Computed values

orthorhombic PdSe2(001) slab, outermost layer Se, subsurface Pd / r2SCAN+rVV10 / tensile surface stress averaged over directions 0.5 N/m
Fe3Ge2(10-11) slab (space group R-3m), outermost layer FeGe, subsurface Ge / r²SCAN / tensile surface stress averaged over directions 1.8 N/m
ordered Sr0.5Ca0.5Te(10-17) slab (space group R-3m), outermost layer half a layer of Sr, subsurface Te / r2SCAN+rVV10 / tensile surface stress averaged over directions 0.2 N/m
weberite-type Ag2F7FeZn(010) slab, outermost layer half a layer of F, subsurface half a layer of AgZn, half a layer of F and 2 F / r2SCAN+U / tensile surface stress averaged over directions 0.4 N/m